Within r²SCAN+U, Mo2O3 [P63/mcm] is found to have a mean atomic volume of 12.3 Å³ per atom.